r²SCAN run on Ru2Rh (C2/m) finished: unit cell volume = 163.4 Å³, number of atoms in the cell = 12
SevenNet-l3i5 (machine-learned potential) run on Ti₄Mn (No. 87) finished: unit cell volume = 155.4 Å³, number of atoms in the cell = 10